Simulation summary

| Compound | Space group | Theory | Lattice thermal conductivity anisotropy ratio κ_max/κ_min at 300 K (BTE, r2SCAN) | Smallest principal value of the lattice thermal conductivity tensor at 300 K from the Boltzmann transport equation with r²SCAN [W m⁻¹ K⁻¹] | r2SCAN BTE mode-averaged phonon linewidth normalized by frequency at 300 K [%] | Lattice thermal conductivity (κ_xx + κ_yy + κ_zz)/3 at 300 K (r2SCAN, BTE) [W m⁻¹ K⁻¹] |
|---|---|---|---|---|---|---|
| AlGa7Sb8 | F-43m | Boltzmann equation in r2SCAN+rVV10 | 1.00 | 35.47 | 0.50 | 35.47 |